First-principles data

Q: What does PET-OMAD-S (machine-learned potential) give for inverse spinel Cd2SnO4 (Imma)?
A: The volume of the conventional unit cell is 391.9 Å³ and the number of formula units Z is 4.

Task: estimate the r2SCAN+SOC result for hexagonal Ti4CuAl5 (P-6m2).
Answer: volume of the conventional unit cell (10 atoms) 158.6 Å³

Q: What does r2SCAN+U give for tetragonal ZnBe4O5 (I-4)?
A: The volume of the conventional unit cell (20 atoms) is 153.4 Å³ and the volume per atom is 7.670 Å³.

Q: What does r²SCAN give for rhombohedral Ba3AgSbO6 (R-3c)?
A: The volume of the conventional unit cell (hexagonal axes) is 1111 Å³ and the number of formula units Z is 6.

Task: estimate the r2SCAN+rVV10 result for Hg2SiTe4 (I-4).
Answer: volume of the conventional unit cell 448.6 Å³, number of formula units Z 2 and volume per atom 32.04 Å³

Q: What does HSEsol give for Pb7MgSn24Te32 (R3m)?
A: The volume of the conventional unit cell (hexagonal axes) is 6035 Å³, the number of formula units Z is 3 and the volume per atom is 31.43 Å³.

Q: What does r2SCAN+rVV10 give for triclinic Y2MnBBi (P-1)?
A: The volume of the conventional unit cell (10 atoms) is 225.4 Å³.

Task: estimate the r2SCAN+rVV10 result for rhombohedral TlLuTe2 (R-3m).
Answer: volume of the conventional unit cell (hexagonal axes, 12 atoms) 395.5 Å³

Task: estimate the PBEsol result for tetragonal Cd3SeTe2 (I-4m2).
Answer: volume of the conventional unit cell (Z = 2) 384.7 Å³

Q: What does PBEsol give for tetragonal TaNbRu2 (P4/mmm)?
A: The volume of the conventional unit cell is 62.21 Å³ and the number of formula units Z is 1.

Task: estimate the r²SCAN result for tetragonal CrSnSe2 (I4/mmm).
Answer: volume of the conventional unit cell 418.6 Å³ and number of atoms in the cell 16

Task: estimate the r²SCAN result for hexagonal BaAgAs (P63/mmc).
Answer: volume of the conventional unit cell (Z = 2) 168.1 Å³

Task: estimate the r2SCAN-L result for monoclinic In5Te6 (C2/m).
Answer: volume of the conventional unit cell (22 atoms) 690.8 Å³

Q: What does r²SCAN give for CaLaY (I4mm)?
A: The volume of the conventional unit cell (6 atoms) is 229.4 Å³.

Q: What does r²SCAN give for tetragonal YRhAu2 (P4/mmm)?
A: The volume of the conventional unit cell (Z = 1) is 72.39 Å³.

Q: What does r²SCAN give for orthorhombic ZnSiPAs (I212121)?
A: The volume of the conventional unit cell (Z = 4) is 322.2 Å³ and the volume per atom is 20.14 Å³.